Computed values

MgPu2I6 [C2/m]
functional: r2SCAN+rVV10
average volume per atom: 37.7 Å^3/atom